1. ordered Ba0.75Sr0.25MgF4 in Cm: DFT-r2SCAN field gradient Vzz (Sr) 7.56 ×10²¹ V/m², field gradient's asymmetry (Sr) 0.51, quadrupole coupling size (Sr) 55.8 MHz, highest NQR line (Sr) 9.09 MHz
2. As4Au3La2Pd in P-4m2: DFT-r2SCAN field gradient Vzz (La) 0.71 ×10²¹ V/m², field gradient's asymmetry (La) 0.34, quadrupole coupling size (La) 3.55 MHz, highest NQR line (La) 0.753 MHz
3. F3InZn in Pm-3m: DFT-r2SCAN field gradient Vzz (Zn) 0.00 ×10²¹ V/m², field gradient Vzz (In) 0.00 ×10²¹ V/m², field gradient Vzz (F) 9.15 ×10²¹ V/m², field gradient's asymmetry (F) 0.00
4. AgAu2PtSc4 in R-3m: DFT-r2SCAN field gradient Vzz (Ag) -2.74 ×10²¹ V/m², field gradient's asymmetry (Ag) 0.00
5. Nb4VNi4P4 in I4/m: DFT-r2SCAN field gradient Vzz (P) 1.94 ×10²¹ V/m², field gradient's asymmetry (P) 0.45
6. Ag2BaIn10 in Fmmm: DFT-r2SCAN field gradient Vzz (Ba) 4.06 ×10²¹ V/m², field gradient's asymmetry (Ba) 0.97, quadrupole coupling size (Ba) 23.2 MHz, highest NQR line (Ba) 13.3 MHz, field gradient Vzz (Ag) -3.61 ×10²¹ V/m², field gradient's asymmetry (Ag) 0.62